Simulation summary

## BiCoF₅ (C2/c)
r²SCAN+U results
pressure derivative of the band gap: -12.3 meV/GPa
calculated band-gap deformation potential dE_g/d ln V: 1.09 eV
calculated change in the smallest direct energy gap per unit volumetric strain: 1.67 eV
relative change in magnetic moment per unit volumetric strain, (dM/M)/(dV/V): 0.03
incompressibility K: 88.6 GPa

## Sr₂Ag₂AsP (P-6m2)
DFT-r2SCAN results
pressure derivative of the band gap: 64.4 meV/GPa
calculated band-gap deformation potential dE_g/d ln V: -3.56 eV
calculated change in the smallest direct energy gap per unit volumetric strain: -3.56 eV
incompressibility K: 55.3 GPa

## Cs2PdH4 (P42/mnm)
r²SCAN+rVV10 results
pressure derivative of the band gap: 39.2 meV/GPa
calculated band-gap deformation potential dE_g/d ln V: -0.54 eV
calculated change in the smallest direct energy gap per unit volumetric strain: -0.54 eV
incompressibility K: 13.8 GPa

## glaserite-type Na₂BaMg(PO₄)₂ (P-3m1)
DFT-r2SCAN results
pressure derivative of the band gap: 72.9 meV/GPa
calculated band-gap deformation potential dE_g/d ln V: -6.49 eV
calculated change in the smallest direct energy gap per unit volumetric strain: -5.80 eV
incompressibility K: 89.0 GPa